DFT results

r²SCAN predicts that spinel Ni2GeO4 has a unit cell volume of 555.8 Å³, a number of formula units Z of 8 and a volume per atom of 9.926 Å³.
r²SCAN gives the potassium calcium iodide KCaI3 (Cmcm, No. 63) a unit cell volume (20 atoms) of 814.6 Å³ and a volume per atom of 40.73 Å³.